{"formula": "BaGa₃Pt", "case": "(100)-oriented slab, approximately 11 Å thick", "xc": "HSE12s", "average DOS within approximately ±0.2 eV of the Fermi level [states/eV per atom]": 0.540}
{"formula": "BaSrZn₄", "sg": "P6/mmm, #191", "xc": "WC", "average DOS within approximately ±0.2 eV of the Fermi level [states/eV per atom]": 0.800}
{"formula": "Mn₂Sc", "sg": "Fd-3m, #227", "xc": "DFT (LDA)", "remark": "doubtful", "average DOS within approximately ±0.2 eV of the Fermi level [states/eV per atom]": 1.347, "maximum local spin moment [μB]": 0.000}
{"formula": "Cu₂Y₃ (100)", "sg": "Cmmm, #65", "case": "thickness t = 8.9 Å", "xc": "DFT (LDA)", "average DOS within approximately ±0.2 eV of the Fermi level [states/eV per atom]": 1.306}